Calculated properties

At the DFT (r2SCAN) level, orthorhombic AcGdO3 (No. 62) shows a Gd 5d orbital occupancy per atom of 1.2, a centre of gravity of the occupied Gd 5d states with respect to the top of the valence band of -1.97 eV, a Gd 4f orbital occupancy per atom of 7.1, a centre of gravity of the occupied Gd 4f states with respect to the top of the valence band of -1.72 eV, an Ac 6d orbital occupancy per atom of 1.1 and a centre of gravity of the occupied Ac 6d states with respect to the top of the valence band of -1.83 eV.